Q: What does LDA against the same mixture relaxed again give for Ce$_4$Ni$_3$Pt intermetallic (space group Pmm2) (compare: mixture)?
A: The LDA energy relative to the mixture of competing phases is 184 meV per atom.

Q: What does LDA against the same mixture give for SrAg4Sb2 (space group R-3m) (compare: mixture)?
A: The LDA energy relative to the mixture of competing phases is 19 meV per atom.